Compound; Space group; Theory; Result
Nb3Te2; I4/mmm; r²SCAN+rVV10; "formation energy relative to the convex hull 0.0 meV/atom; cohesive energy 5.48 eV per atom; DOS at the Fermi level 0.51 per eV per atom; bare Sommerfeld coefficient 6.00 mJ/(mol K²); mass density 7.86 g/cc; SOC-corrected formation energy -0.415 eV per atom"
Zr2RhCu; P21/m; DFT-r2SCAN; "formation energy relative to the convex hull 0.0 meV/atom; cohesive energy 5.71 eV per atom; DOS at the Fermi level 0.55 per eV per atom; bare Sommerfeld coefficient 5.24 mJ/(mol K²); mass density 8.10 g/cc"